Computed values

[DFT-HSE06] monoclinic Fe3PdAs8 (space group #10): calculated bandgap = 0.00 eV